DFT results

MgAg2GeSe4 in C2; r²SCAN; energy relative to the ordered I-42m structure: -19.46 meV atom⁻¹